| Compound | Symmetry | Theory | ε″ (interband, 0.5 eV) | ε″ (interband, 0.75 eV) | ε″ (interband, 1 eV) | ε″ (interband, 1.25 eV) | ε″ (interband, 1.5 eV) | ε″ (interband, 2 eV) |
|---|---|---|---|---|---|---|---|---|
| Ni8Ge2Sb | C2/m | DFT-r2SCAN | 57 | 48 | 35 | 25 | 21 | 15 |